Simulation summary

[PBEsol+DMFT] Zn2Ni3As (space group R-3m): linear specific heat coefficient γ = 11.496 mJ/(mol K²)
[r2SCAN+rVV10] a-Al0.54Hf0.46O1.32N0.27 (remark: a learned potential made the glass): vibrational entropy at 300 K = 2.01 k_B per atom, E_ZPE = 79.6 meV atom⁻¹
[r2SCAN] NiAl with Ag on 4 of 10 Ni sites and Ga on 1 of 10 Al sites (remark: it fails the test of stability): volume change on formation from the elements = -8.64 %, formation enthalpy = -0.365 eV/atom, E_hull (compound itself excluded from the hull) = 0.11 eV/atom
[r2SCAN] MnRuP (space group P21/c): ΔE_hull = 212 meV atom⁻¹, cohesive energy Ec = 4.77 eV per atom, Fermi-level density of states = 0.61 per eV per atom, bare electronic specific heat coefficient γ = 4.29 mJ/(mol K²), mass per unit volume = 8.23 g/cm³
[r2SCAN+rVV10] orthorhombic sodium tetrabromogallate (NaGaBr4) (space group No. 62): S_vib at 50 K = 63.6 J/(mol K), S_vib at 100 K = 130.2 J/(mol K), S_vib at 200 K = 218.4 J/(mol K), S_vib at 298 K = 274.8 J/(mol K), S_vib at 600 K = 377.4 J/(mol K), S_vib at 1000 K = 453.6 J/(mol K)
[r2SCAN+rVV10] monoclinic rubidium tetrachloroaurate(III) (RbAuCl4) (space group No. 15): S_vib at 50 K = 50.4 J/(mol K), S_vib at 100 K = 108.6 J/(mol K), S_vib at 200 K = 190.8 J/(mol K), S_vib at 298 K = 244.8 J/(mol K), S_vib at 600 K = 346.2 J/(mol K), S_vib at 1000 K = 421.8 J/(mol K)
[PBEsol+DMFT] orthorhombic AlCNb3 (space group No. 63): linear specific heat coefficient γ = 5.490 mJ/(mol K²)
[r2SCAN+rVV10] tetragonal AlTe4Y5 (space group No. 87): ΔE_hull = 13 meV atom⁻¹, cohesive energy Ec = 4.91 eV per atom, Fermi-level density of states = 0.36 per eV per atom, bare electronic specific heat coefficient γ = 8.5 mJ/(mol K²), mass per unit volume = 5.65 g/cm³, formation energy with SOC = -1.360 eV per atom
[PBEsol+DMFT] cubic C4HfNb3 (space group No. 221): linear specific heat coefficient γ = 6.800 mJ/(mol K²)
[PBEsol+DMFT] tetragonal CoFeZr2 (space group No. 123): linear specific heat coefficient γ = 16.772 mJ/(mol K²)
[PBEsol+DMFT] tetragonal CoRe2Zn (space group No. 99): linear specific heat coefficient γ = 16.068 mJ/(mol K²)
[PBEsol+DMFT] orthorhombic B4Ta2V (space group No. 71): linear specific heat coefficient γ = 7.686 mJ/(mol K²)